Computed values

When radium technetium oxide (RaTcO3) (P6_3/mmc, hexagonal) (ion: Cu, by: interstitial, directions: 1) is calculated with r²SCAN (on a learned potential's structures, which DFT didn't relax again where its forces were small, with any size correction from that potential's own relaxations) (remark: here with no correction for the supercell's size), the migration energy E_m of Cu_i along the easiest route is 2.80 eV.